Computed values

| formula | symmetry | functional | barium electric field gradient (Vzz) [×10²¹ V/m²] | asymmetry parameter η of the Ba EFG tensor | absolute value of eQV_zz/h at the barium nucleus [MHz] | highest pure quadrupole resonance frequency of barium [MHz] | antimony electric field gradient (Vzz) [×10²¹ V/m²] | asymmetry parameter η of the Sb EFG tensor |
|---|---|---|---|---|---|---|---|---|
| BaPd3Sb | Imma | r2SCAN | 5.29 | 0.38 | 30.2 | 15.5 | 10.8 | 0.23 |